Calculated properties

With r2SCAN, we obtain for Ta₂O₅ (I4/mmm) a volume of the conventional unit cell (Z = 2) of 263.0 Å³.

Calculations on GdNi₄In (F4̄3m) with PBEsol yield a volume of the conventional unit cell (24 atoms) of 337.9 Å³.

With PBEsol, we obtain for NbInO₂ (R3̄m) a volume of the conventional unit cell (hexagonal axes) of 168.9 Å³, a number of formula units Z of 3 and a volume per atom of 14.08 Å³.

Calculations on PtNiGeSi (Pmc21) with MACE-MPA-0 (machine-learned potential) yield a volume of the conventional unit cell (Z = 2) of 115.5 Å³ and a volume per atom of 14.44 Å³.

With PBE+D3(BJ)-ATM, we obtain for Sc₃GaN₄ (P4/mmm) a volume of the conventional unit cell (8 atoms) of 87.14 Å³.

With PET-OMat-S (machine-learned potential), we obtain for ZrTiFe₂Ir₂Al₂ (P4̄m2) a volume of the conventional unit cell (8 atoms) of 113.3 Å³.

With PBEsol, we obtain for BaSrFe₂Rh₂P₄ (C222) a volume of the conventional unit cell (20 atoms) of 354.1 Å³.

With HSE06, we obtain for La₂CrCoO₆ (R3̄) a volume of the conventional unit cell (hexagonal axes, 30 atoms) of 351.9 Å³ and a volume per atom of 11.73 Å³.

With r2SCAN, we obtain for Nb₂Cu (P4/nmm) a volume of the conventional unit cell of 96.38 Å³ and a number of atoms in the cell of 6.

Calculations on hcp Ag (P63/mmc) with r2SCAN yield a volume of the conventional unit cell of 34.68 Å³ and a number of atoms in the cell of 2.

With r2SCAN, we obtain for Sc₅AuIn₄ (P4/mmm) a volume of the conventional unit cell (10 atoms) of 218.4 Å³.

With r2SCAN, we obtain for Ba₂Sr₂Ir₂O₉ (P3̄m1) a volume of the conventional unit cell (15 atoms) of 238.3 Å³ and a volume per atom of 15.89 Å³.

Calculations on Ti₄Ta₄TeSe₃ (I4mm) with BEEF-vdW yield a volume of the conventional unit cell of 484.9 Å³, a number of formula units Z of 2 and a volume per atom of 20.20 Å³.

With PBE+D3, we obtain for Ga2AlAs3 (P3m1) a volume of the conventional unit cell (Z = 1) of 140.3 Å³.

Calculations on Li₂ZrO₃ (Cmmm) with r2SCAN yield a volume of the conventional unit cell of 128.9 Å³ and a number of formula units Z of 2.

Calculations on Ru(Se₂O₅)(SeO₄) (Cc) with r2SCAN yield a volume of the conventional unit cell (Z = 4) of 786.2 Å³.